Computed values

Q: What does DFT (PBEsol) give for Ca7Be (P-6m2) (remark: doubtful: the cell and its end members may not have kept one structure)?
A: The alloy formation energy referenced to the P63/mmc phases of beryllium and calcium is 250.4 meV atom⁻¹.